Computed values

compound; symmetry; method; remark; result
ZrTiC2; R-3m; DFT-r2SCAN; -; unit cell volume (hexagonal axes, 12 atoms) 139.4 Å³
RbKCs6Br4I4; C2/m; SevenNet-0+D3(BJ) (machine-learned potential); doubtful: it relaxed to a cell whose proportions differ from the given one's by over 8%; "unit-cell volume 1573 Å³; number of formula units Z 2"
MgCaO2; P4/nmm; MACE-MPA-0 (machine-learned potential); -; "volume of the conventional unit cell 106.3 Å³; number of formula units Z 2"
CoAgCuCa2O2S2; I-4m2; DFT-PBEsol; -; "unit cell volume (18 atoms) 259.9 Å³; volume per atom 14.44 Å³"